DFT results

Within DFT-r2SCAN, RbO$_3$ in P2$_1$/c is found to have a vibrational entropy (50 K) of 22.0 J/(mol K), a vibrational entropy (100 K) of 56.8 J/(mol K), a vibrational entropy (200 K) of 103.2 J/(mol K), a vibrational entropy (298 K) of 134.0 J/(mol K), a vibrational entropy (600 K) of 194.4 J/(mol K) and a vibrational entropy (1000 K) of 242.8 J/(mol K).
Within DFT-r2SCAN, La$_2$ZnPtO$_6$ in R$\bar{3}$ is found to have a vibrational entropy (50 K) of 23 J/(mol K), a vibrational entropy (100 K) of 75 J/(mol K), a vibrational entropy (200 K) of 170 J/(mol K), a vibrational entropy (298 K) of 245 J/(mol K), a vibrational entropy (600 K) of 400 J/(mol K) and a vibrational entropy (1000 K) of 523 J/(mol K).
beta′-LiNiPO$_4$ was studied in r²SCAN+U, where its vibrational entropy (50 K) equals 2.8 J/(mol K), its vibrational entropy (100 K) equals 18.9 J/(mol K), its vibrational entropy (200 K) equals 62.3 J/(mol K), its vibrational entropy (298 K) equals 103.6 J/(mol K), its vibrational entropy (600 K) equals 198.8 J/(mol K) and its vibrational entropy (1000 K) equals 280.7 J/(mol K).
Within r²SCAN+rVV10, EuCl2 in Pnma is found to have a vibrational entropy (50 K) of 17.7 J/(mol K), a vibrational entropy (100 K) of 46.5 J/(mol K), a vibrational entropy (200 K) of 89.7 J/(mol K), a vibrational entropy (298 K) of 117.6 J/(mol K), a vibrational entropy (600 K) of 168.9 J/(mol K) and a vibrational entropy (1000 K) of 206.7 J/(mol K).
Within r²SCAN+rVV10, AuIrF$_6$ in P$\bar{1}$ is found to have a vibrational entropy (50 K) of 31.2 J/(mol K), a vibrational entropy (100 K) of 77.6 J/(mol K), a vibrational entropy (200 K) of 157.6 J/(mol K), a vibrational entropy (298 K) of 219.2 J/(mol K), a vibrational entropy (600 K) of 344.8 J/(mol K) and a vibrational entropy (1000 K) of 443.2 J/(mol K).
KSmSe2 in R-3m was studied in r²SCAN+rVV10, where its vibrational entropy (50 K) equals 20.4 J/(mol K), its vibrational entropy (100 K) equals 62.4 J/(mol K), its vibrational entropy (200 K) equals 122.0 J/(mol K), its vibrational entropy (298 K) equals 160.0 J/(mol K), its vibrational entropy (600 K) equals 228.4 J/(mol K) and its vibrational entropy (1000 K) equals 279.2 J/(mol K).
Ca5FeO6 in C2/m was studied in r²SCAN+U, where its vibrational entropy (50 K) equals 7 J/(mol K), its vibrational entropy (100 K) equals 47 J/(mol K), its vibrational entropy (200 K) equals 155 J/(mol K), its vibrational entropy (298 K) equals 247 J/(mol K), its vibrational entropy (600 K) equals 437 J/(mol K) and its vibrational entropy (1000 K) equals 586 J/(mol K).
Within r²SCAN+U, Cs2UCl6 in P-3m1 is found to have a vibrational entropy (50 K) of 99.9 J/(mol K), a vibrational entropy (100 K) of 204.3 J/(mol K), a vibrational entropy (200 K) of 338.4 J/(mol K), a vibrational entropy (298 K) of 423.9 J/(mol K), a vibrational entropy (600 K) of 576.9 J/(mol K) and a vibrational entropy (1000 K) of 691.2 J/(mol K).
Within DFT-r2SCAN, KAgP$_2$O$_6$ in P2$_1$/c is found to have a vibrational entropy (50 K) of 31 J/(mol K), a vibrational entropy (100 K) of 80 J/(mol K), a vibrational entropy (200 K) of 160 J/(mol K), a vibrational entropy (298 K) of 223 J/(mol K), a vibrational entropy (600 K) of 360 J/(mol K) and a vibrational entropy (1000 K) of 476 J/(mol K).
Within r²SCAN+rVV10, CsSmMnSe3 in Cmcm is found to have a vibrational entropy (50 K) of 45.0 J/(mol K), a vibrational entropy (100 K) of 108.6 J/(mol K), a vibrational entropy (200 K) of 198.0 J/(mol K), a vibrational entropy (298 K) of 254.4 J/(mol K), a vibrational entropy (600 K) of 357.0 J/(mol K) and a vibrational entropy (1000 K) of 433.2 J/(mol K).
Within DFT-r2SCAN, SrZnOSe in P6$_3$mc is found to have a vibrational entropy (50 K) of 14.8 J/(mol K), a vibrational entropy (100 K) of 45.2 J/(mol K), a vibrational entropy (200 K) of 94.4 J/(mol K), a vibrational entropy (298 K) of 128.8 J/(mol K), a vibrational entropy (600 K) of 194.8 J/(mol K) and a vibrational entropy (1000 K) of 244.8 J/(mol K).
Within DFT-r2SCAN, SrSnSi$_3$O$_9$ in P$\bar{6}$c2 is found to have a vibrational entropy (50 K) of 17 J/(mol K), a vibrational entropy (100 K) of 59 J/(mol K), a vibrational entropy (200 K) of 150 J/(mol K), a vibrational entropy (298 K) of 231 J/(mol K), a vibrational entropy (600 K) of 419 J/(mol K) and a vibrational entropy (1000 K) of 582 J/(mol K).
FeOsO$_4$ in I4$_1$md was studied in r²SCAN+U, where its vibrational entropy (50 K) equals 4.8 J/(mol K), its vibrational entropy (100 K) equals 21.6 J/(mol K), its vibrational entropy (200 K) equals 64.2 J/(mol K), its vibrational entropy (298 K) equals 103.8 J/(mol K), its vibrational entropy (600 K) equals 192.0 J/(mol K) and its vibrational entropy (1000 K) equals 264.6 J/(mol K).
TaMnCoGa in F-43m was studied in DFT-r2SCAN, where its vibrational entropy (50 K) equals 4.8 J/(mol K), its vibrational entropy (100 K) equals 26.4 J/(mol K), its vibrational entropy (200 K) equals 73.6 J/(mol K), its vibrational entropy (298 K) equals 108.0 J/(mol K), its vibrational entropy (600 K) equals 174.4 J/(mol K) and its vibrational entropy (1000 K) equals 224.8 J/(mol K).
Within r²SCAN+rVV10, RbIn$_3$S$_5$ in P2/m is found to have a vibrational entropy (50 K) of 48.6 J/(mol K), a vibrational entropy (100 K) of 120.6 J/(mol K), a vibrational entropy (200 K) of 236.7 J/(mol K), a vibrational entropy (298 K) of 316.8 J/(mol K), a vibrational entropy (600 K) of 468.0 J/(mol K) and a vibrational entropy (1000 K) of 581.4 J/(mol K).
rhombohedral ErOF was studied in DFT-r2SCAN, where its vibrational entropy (50 K) equals 4.5 J/(mol K), its vibrational entropy (100 K) equals 17.4 J/(mol K), its vibrational entropy (200 K) equals 45.0 J/(mol K), its vibrational entropy (298 K) equals 67.5 J/(mol K), its vibrational entropy (600 K) equals 114.6 J/(mol K) and its vibrational entropy (1000 K) equals 151.5 J/(mol K).
CaNi$_2$F$_6$ in P$\bar{3}$1m was studied in r²SCAN+U, where its vibrational entropy (50 K) equals 12.6 J/(mol K), its vibrational entropy (100 K) equals 50.4 J/(mol K), its vibrational entropy (200 K) equals 135.9 J/(mol K), its vibrational entropy (298 K) equals 207.0 J/(mol K), its vibrational entropy (600 K) equals 350.1 J/(mol K) and its vibrational entropy (1000 K) equals 461.7 J/(mol K).
Within r²SCAN+rVV10, BaGa$_2$Se$_4$ in Cccm is found to have a vibrational entropy (50 K) of 42.7 J/(mol K), a vibrational entropy (100 K) of 109.2 J/(mol K), a vibrational entropy (200 K) of 207.2 J/(mol K), a vibrational entropy (298 K) of 272.3 J/(mol K), a vibrational entropy (600 K) of 391.3 J/(mol K) and a vibrational entropy (1000 K) of 479.5 J/(mol K).
Within DFT-r2SCAN, Ge$_3$(PO$_4$)F$_3$ in P1 is found to have a vibrational entropy (50 K) of 45 J/(mol K), a vibrational entropy (100 K) of 107 J/(mol K), a vibrational entropy (200 K) of 209 J/(mol K), a vibrational entropy (298 K) of 286 J/(mol K), a vibrational entropy (600 K) of 450 J/(mol K) and a vibrational entropy (1000 K) of 582 J/(mol K).
monoclinic Sr₂CdWO₆ was studied in DFT-r2SCAN, where its vibrational entropy (50 K) equals 22 J/(mol K), its vibrational entropy (100 K) equals 73 J/(mol K), its vibrational entropy (200 K) equals 169 J/(mol K), its vibrational entropy (298 K) equals 243 J/(mol K), its vibrational entropy (600 K) equals 398 J/(mol K) and its vibrational entropy (1000 K) equals 521 J/(mol K).
CaBe2Ge2-type LaNi$_2$As$_2$ was studied in DFT-r2SCAN, where its vibrational entropy (50 K) equals 18.5 J/(mol K), its vibrational entropy (100 K) equals 61.0 J/(mol K), its vibrational entropy (200 K) equals 130.5 J/(mol K), its vibrational entropy (298 K) equals 177.0 J/(mol K), its vibrational entropy (600 K) equals 261.5 J/(mol K) and its vibrational entropy (1000 K) equals 325.0 J/(mol K).
CaBi2FeO6 in R3 was studied in r²SCAN+U, where its vibrational entropy (50 K) equals 23 J/(mol K), its vibrational entropy (100 K) equals 70 J/(mol K), its vibrational entropy (200 K) equals 167 J/(mol K), its vibrational entropy (298 K) equals 245 J/(mol K), its vibrational entropy (600 K) equals 404 J/(mol K) and its vibrational entropy (1000 K) equals 528 J/(mol K).
Experimentally, AgGaS2 (I-42d) has a standard entropy of 145.1 J/(mol K) (298 K, EMF). Within DFT-r2SCAN, chalcopyrite AgGaS$_2$ is found to have a vibrational entropy (50 K) of 23.6 J/(mol K), a vibrational entropy (100 K) of 54.0 J/(mol K), a vibrational entropy (200 K) of 102.4 J/(mol K), a vibrational entropy (298 K) of 137.2 J/(mol K), a vibrational entropy (600 K) of 203.2 J/(mol K) and a vibrational entropy (1000 K) of 253.6 J/(mol K).
MgInCrO$_4$ in P4$_1$22 was studied in r²SCAN+U, where its vibrational entropy (50 K) equals 4.9 J/(mol K), its vibrational entropy (100 K) equals 21.7 J/(mol K), its vibrational entropy (200 K) equals 69.3 J/(mol K), its vibrational entropy (298 K) equals 114.8 J/(mol K), its vibrational entropy (600 K) equals 217.7 J/(mol K) and its vibrational entropy (1000 K) equals 302.4 J/(mol K).